crystal  symmetry  case  theory  result  observed
ZnIn2SnO6  R3  -  DFT (r2SCAN)  volume at 300 K 12.18 Å³/atom; density at 300 K 6.95 g/cm³; static bulk modulus 163 GPa; bulk modulus at 0 K 158 GPa; bulk modulus at 300 K 155 GPa; heat capacity at constant pressure at 300 K 199 J/(mol K)  -
ZrVPt6  P4/mmm  -  DFT (r2SCAN)  energy above hull 21 meV/atom; cohesive energy 6.36 eV/atom; states at Fermi level 0.47 per eV per atom; unenhanced Sommerfeld coefficient 8.88 mJ/(mol K²); density 17.47 g/cm³; formation energy with spin-orbit coupling -0.776 eV/atom  -
ReBr5  P-1  -  r²SCAN+rVV10  energy above hull 0.0 meV/atom; cohesive energy 2.92 eV/atom; states at Fermi level 0.49 per eV per atom; unenhanced Sommerfeld coefficient 6.90 mJ/(mol K²); density 5.71 g/cm³; formation energy with spin-orbit coupling -0.349 eV/atom  -
In2CuGa3O6  C2/m  +1.5% biaxial strain in the (001) plane  PBEsol+DMFT  electronic heat capacity coefficient γ 9.18 mJ/(mol K²)  -
Al2Am2SiO7  P21  -  DFT (r2SCAN)  energy above hull 27 meV/atom; cohesive energy 6.17 eV/atom; states at Fermi level 0.06 per eV per atom; unenhanced Sommerfeld coefficient 1.7 mJ/(mol K²); density 6.92 g/cm³; formation energy with spin-orbit coupling -3.112 eV/atom  -
Mg3Pd4Bi  R-3m  -  DFT (r2SCAN)  energy above hull 29 meV/atom; cohesive energy 3.56 eV/atom; states at Fermi level 0.28 per eV per atom; unenhanced Sommerfeld coefficient 5.36 mJ/(mol K²); density 8.62 g/cm³; formation energy with spin-orbit coupling -0.557 eV/atom  -
Ag15InGa4  P4/mmm  -  DFT (r2SCAN)  energy above hull 36 meV/atom; cohesive energy 2.83 eV/atom; states at Fermi level 0.29 per eV per atom; unenhanced Sommerfeld coefficient 13.6 mJ/(mol K²); density 9.70 g/cm³  -
TiV2B4  Immm  -  DFT (r2SCAN)  energy above hull 22 meV/atom; cohesive energy 6.52 eV/atom; states at Fermi level 0.17 per eV per atom; unenhanced Sommerfeld coefficient 2.87 mJ/(mol K²); density 5.22 g/cm³  -
MgZrNi  Cmcm  -  DFT (r2SCAN)  energy above hull 9 meV/atom; cohesive energy 4.32 eV/atom; states at Fermi level 0.48 per eV per atom; unenhanced Sommerfeld coefficient 3.39 mJ/(mol K²); density 5.21 g/cm³  -
Hf5TiSn2  I4/mmm  -  PBEsol+DMFT  electronic heat capacity coefficient γ 17.616 mJ/(mol K²)  -
VZnHgGa  Pmmm  -  PBEsol+DMFT  electronic heat capacity coefficient γ 14.040 mJ/(mol K²)  -
Zr3RuO  Cmcm  temperature: 300  self-consistent phonons (a learned potential corrected by r²SCAN, on DFT's structure as the potential relaxed it when warm)  vibrational entropy at 300 K by SCPH in a potential corrected to r2SCAN 150.0 J/(mol K); anharmonicity σ, without zero-point motion, at 300 K by SCPH in a potential corrected to r2SCAN 0.22  -
LaRh3Sb2  C2/m  -  r²SCAN, harmonic, at constant volume  harmonic heat capacity at 298 K by r2SCAN 143.4 J/(mol K)  -
Cs3Ta(O2)4  I-42m  -  DFT (r2SCAN)  vibrational entropy (50 K) 71 J/(mol K); vibrational entropy (100 K) 152 J/(mol K); vibrational entropy (200 K) 275 J/(mol K); vibrational entropy (298 K) 364 J/(mol K); vibrational entropy (600 K) 547 J/(mol K); vibrational entropy (1000 K) 694 J/(mol K)  -
CuCoP  F-43m  -  PBEsol+DMFT  electronic heat capacity coefficient γ 8.499 mJ/(mol K²)  -
La6Sc2Mg  C2/m  -  DFT (r2SCAN)  energy above hull 63 meV/atom; cohesive energy 3.68 eV/atom; states at Fermi level 1.27 per eV per atom; unenhanced Sommerfeld coefficient 27.00 mJ/(mol K²); density 5.34 g/cm³  -
PtIn2 with Ga on 6 of 14 In sites  -  -  DFT (r2SCAN)  volume change on forming from the elements -3.09 %; heat of formation -0.5901 eV/atom; energy above competing phases 0.0273 eV/atom  -
La2O2Te  I4/mmm  -  DFT (r2SCAN)  isochoric heat capacity (50 K) 37.5 J/(mol K); isochoric heat capacity (100 K) 68.5 J/(mol K); isochoric heat capacity (200 K) 99.0 J/(mol K); isochoric heat capacity (298 K) 111.0 J/(mol K); isochoric heat capacity (600 K) 121.0 J/(mol K); isochoric heat capacity (1000 K) 123.5 J/(mol K)  -
SrLaPd2In4  Amm2  -  DFT (r2SCAN)  energy above hull 10 meV/atom; cohesive energy 3.67 eV/atom; states at Fermi level 0.50 per eV per atom; unenhanced Sommerfeld coefficient 9.52 mJ/(mol K²); density 7.71 g/cm³  -
CaCoZnGa2  P4/mmm  -  DFT (r2SCAN)  energy above hull 127 meV/atom; cohesive energy 3.05 eV/atom; states at Fermi level 0.26 per eV per atom; unenhanced Sommerfeld coefficient 3.05 mJ/(mol K²); density 5.36 g/cm³  -
AgPb2TeO6  R3  -  DFT (r2SCAN)  energy above hull 81 meV/atom; cohesive energy 3.74 eV/atom; states at Fermi level 0.11 per eV per atom; unenhanced Sommerfeld coefficient 2.6 mJ/(mol K²); density 8.38 g/cm³; formation energy with spin-orbit coupling -0.889 eV/atom  -
Ti4AlC2  Cmcm  -  r²SCAN, quasi-harmonic to first order, at constant pressure, with the electrons' part, if any  heat capacity at constant pressure at 300 K by r2SCAN 140.7 J/(mol K)  -
Mg8PdSn2  Immm  -  DFT (r2SCAN)  energy above hull 70 meV/atom; cohesive energy 2.44 eV/atom; states at Fermi level 0.29 per eV per atom; unenhanced Sommerfeld coefficient 7.6 mJ/(mol K²); density 3.77 g/cm³; formation energy with spin-orbit coupling -0.228 eV/atom  -
Ti2Ir3Al  Cmmm  -  DFT (r2SCAN)  energy above hull 100 meV/atom; cohesive energy 6.66 eV/atom; states at Fermi level 0.86 per eV per atom; unenhanced Sommerfeld coefficient 12.18 mJ/(mol K²); density 13.34 g/cm³; formation energy with spin-orbit coupling -0.924 eV/atom  -
hexagonal Ga2S3  -  -  DFT (r2SCAN)  vibrational entropy (50 K) 14.5 J/(mol K); vibrational entropy (100 K) 44.5 J/(mol K); vibrational entropy (200 K) 100.0 J/(mol K); vibrational entropy (298 K) 141.5 J/(mol K); vibrational entropy (600 K) 223.5 J/(mol K); vibrational entropy (1000 K) 286.0 J/(mol K)  Ga2S3 (Cc): standard entropy = 33.4 cal/(mol K) (298 K)
Cr3Si-type Nb3Pt  -  -  DFT-PBEsol  lowest optical phonon at the zone centre (negative if imaginary) 67.67 cm⁻¹; mean linear thermal expansion coefficient at 300 K 6.492 10⁻⁶/K; mean Grüneisen parameter at 300 K 1.808; heat capacity at constant pressure at 300 K 99.36 J/(mol K); entropy at 298.15 K 144.20 J/(mol K)  -
NbGa  Cmcm  -  PBEsol+DMFT  electronic heat capacity coefficient γ 1.288 mJ/(mol K²)  -
Cd2TeSe  P-4m2  -  PET-OMAD-S (machine-learned potential)  mean linear thermal expansion coefficient at 300 K 5.082 10⁻⁶/K; mean Grüneisen parameter at 300 K 0.531; heat capacity at constant pressure at 300 K 97.16 J/(mol K); entropy at 298.15 K 182.76 J/(mol K)  -
Ba2PdZrO6  Fm-3m  -  DFT (r2SCAN)  isochoric heat capacity (50 K) 36 J/(mol K); isochoric heat capacity (100 K) 96 J/(mol K); isochoric heat capacity (200 K) 169 J/(mol K); isochoric heat capacity (298 K) 203 J/(mol K); isochoric heat capacity (600 K) 235 J/(mol K); isochoric heat capacity (1000 K) 244 J/(mol K)  -
TaNiGe2  P4/mmm  -  PBEsol+DMFT  electronic heat capacity coefficient γ 10.476 mJ/(mol K²)  -
Mg2Ga6Sn  Imm2  -  DFT (r2SCAN)  energy above hull 82 meV/atom; cohesive energy 2.66 eV/atom; states at Fermi level 0.32 per eV per atom; unenhanced Sommerfeld coefficient 6.84 mJ/(mol K²); density 5.41 g/cm³; formation energy with spin-orbit coupling -0.024 eV/atom  -
BaAg2In3  Cmcm  -  DFT (r2SCAN)  energy above hull 40 meV/atom; cohesive energy 2.85 eV/atom; states at Fermi level 0.26 per eV per atom; unenhanced Sommerfeld coefficient 3.72 mJ/(mol K²); density 7.37 g/cm³  -